According to EAM (force field), Co2PtNi2 intermetallic [R3m, No. 160] has a cell volume V (hexagonal axes) of 176.8 Å³ and a number of atoms in the cell of 15.

At the PBE+D3(BJ) level, W2Se3S [Cm, No. 8] shows a cell volume V of 231.5 Å³ and a number of formula units Z of 2.

At the PET-OMat-S (machine-learned potential) level, wurtzite GaN [P6_3mc, No. 186] shows a cell volume V of 47.02 Å³ and a number of atoms in the cell of 4.

At the rVV10 level, rhodium bromide (RhBr3) [C2/m, No. 12] shows a cell volume V (16 atoms) of 425.0 Å³.

According to PET-OMAD-S (machine-learned potential), La3Al intermetallic [Pm-3m, No. 221] has a cell volume V (4 atoms) of 116.8 Å³.

At the r2SCAN+rVV10 level, P8O19 [Pm, No. 6] shows a cell volume V (Z = 1) of 311.3 Å³.

At the PBEsol level, Sc6FeHg2 [P-62m] shows a cell volume V (Z = 1) of 185.9 Å³.

According to r2SCAN+rVV10, PrNi2Sn2 intermetallic [I4/mmm, No. 139] has a cell volume V of 201.5 Å³, a number of atoms in the cell of 10 and a volume per atom of 20.15 Å³.

According to r2SCAN, half-Heusler PtScSb has a cell volume V (Z = 4) of 256.8 Å³.

According to r2SCAN+U, lithium molybdenum oxide (Li4Mo5O10) [P-1, No. 2] has a cell volume V (19 atoms) of 205.2 Å³ and a volume per atom of 10.80 Å³.

According to r2SCAN, silver antimonide (AgSb) [Cmcm, No. 63] has a cell volume V of 181.6 Å³ and a number of atoms in the cell of 8.

According to r2SCAN+rVV10, BiIn2Po2 [P-3m1, No. 164] has a cell volume V (10 atoms) of 382.0 Å³.